HSE06 gives CsK4CuO2S (P4/mmm, no. 123) (with the lattice vectors of RbK4CuO2S) a lowest zone-center optical phonon frequency (negative if imaginary) of 46.11 cm⁻¹. PET-MAD-S 1.6 (machine-learned potential) gives Zr2WGe2Si4 (C222, no. 21) a lowest zone-center optical phonon frequency (negative if imaginary) of 106.2 cm⁻¹. r2SCAN predicts that AuCuF6 (R-3, no. 148) ([0001]–[11-20] shear strain: +4.5%) (remark: doubtful) has a lowest zone-center optical phonon frequency (negative if imaginary) of 59.59 cm⁻¹. r2SCAN predicts that MgScNO (P4/mmm, no. 123) (at p = 7.5 GPa) has a lowest zone-center optical phonon frequency (negative if imaginary) of 268.4 cm⁻¹, a mean phonon thermal conductivity κ_ph at a temperature of 300 K of 36.13 W/(m·K), a basal-plane (⊥ c) lattice thermal conductivity at T = 300 K of 36.65 W/(m·K), a c-axis lattice thermal conductivity at 300 K of 35.09 W/(m·K) and an isotopically pure lattice thermal conductivity κ_pure at 300 K, averaged over x, y and z of 37.44 W/(m·K). PBEsol gives Ru3Pt2Ni (P4/mmm, no. 123) (under biaxial strain of +1.5% in the (100) plane, other dimensions fixed) a lowest zone-center optical phonon frequency (negative if imaginary) of 82.98 cm⁻¹. PBEsol predicts that In4P2AsSb (P3m1, no. 156) (biaxially strained by -1% in the (0001) plane) has a lowest zone-center optical phonon frequency (negative if imaginary) of 28.51 cm⁻¹. PBEsol predicts that Mo2W5 (R-3m, no. 166) (with the lattice vectors of Ta2W5) has a lowest zone-center optical phonon frequency (negative if imaginary) of 134.8 cm⁻¹. r2SCAN gives Sr2ZnTe2F2 (P-4m2) (+3.6% biaxial strain in the (100) plane, other dimensions held) a lowest zone-center optical phonon frequency (negative if imaginary) of 56.33 cm⁻¹, a mean high-frequency relative permittivity of 5.122 and a directionally averaged long-wavelength refractive index of 2.263. PET-OMAD-S (machine-learned potential) gives In5As4Sb (Imm2, no. 44) a lowest zone-center optical phonon frequency (negative if imaginary) of 38.71 cm⁻¹. CHGNet 0.3.0 (machine-learned potential) gives Nb2GaC MAX phase (biaxially strained by +2.4% in the (10-10) plane) a lowest zone-center optical phonon frequency (negative if imaginary) of 23.35 cm⁻¹. r2SCAN predicts that CsLiSeO4 (F-43m, no. 216) has a lowest zone-center optical phonon frequency (negative if imaginary) of -67.68 cm⁻¹, a mean high-frequency relative permittivity of 2.322, a directionally averaged long-wavelength refractive index of 1.524 and a double refraction (n_e − n_o) of 0.000. PBEsol predicts that Y6InBiO2 (Fm-3m, no. 225) (uniaxial [110] strain of +1%, laterally clamped) has a lowest zone-center optical phonon frequency (negative if imaginary) of 65.12 cm⁻¹.